Computed values

Y<sub>3</sub>Sc<sub>3</sub>CoIn<sub>2</sub> [P-62m, #189]
functional: r²SCAN
states at the Fermi level: 0.66 per eV per atom